Calculated properties

When K16GeSi7Se8S16 (Cm) is calculated with r²SCAN+rVV10, the cell volume is 2689 Å³ and the number of atoms in the cell is 96. We ran PBE on Eu3Fe5O12 (Ia-3d) and found that its conventional cell volume (Z = 8) is 1970 Å³ and its volume per atom is 12.31 Å³. We ran r²SCAN+rVV10 on triclinic C10H8FNO2S (P-1) and found that its unit cell volume (46 atoms) is 462.3 Å³ and its volume per atom is 10.05 Å³. We ran PBEsol on ZrHfO4 (R-3m) and found that its volume of the unit cell (hexagonal axes) is 193.4 Å³ and its number of atoms in the cell is 18. We ran PBEsol on orthorhombic PbCuNi2 (Pmmn) and found that its volume of the conventional unit cell (Z = 2) is 108.7 Å³. When tetragonal Os16CsSi14Sb2 (P4/mmm) is calculated with r²SCAN, the unit-cell volume (33 atoms) is 498.6 Å³. We ran PET-OMAD-S (machine-learned potential) on Sc5GaN6 (C2/m) and found that its unit cell volume is 260.9 Å³ and its number of formula units Z is 2. When monoclinic Zn6S5Te (Cm) is calculated with Stillinger-Weber (force field), the volume of the conventional unit cell is 514.1 Å³, the number of formula units Z is 2 and the volume per atom is 21.42 Å³. When chalcopyrite MgSiP2 (I-42d) is calculated with r²SCAN, the volume of the unit cell is 332.8 Å³, the number of atoms in the cell is 16 and the volume per atom is 20.80 Å³. We ran HSE06+D3 on monoclinic CoC4N2H8O4 (C2/m) and found that its unit cell volume (38 atoms) is 327.8 Å³ and its volume per atom is 8.626 Å³. When hexagonal CoCN2 (P6_3/mmc) is calculated with CHGNet 0.3.0 (machine-learned potential), the unit-cell volume is 80.23 Å³ and the number of atoms in the cell is 8. When CsCl-type BaO (Pm-3m) is calculated with HSE06, the conventional cell volume (Z = 1) is 36.19 Å³ and the volume per atom is 18.09 Å³.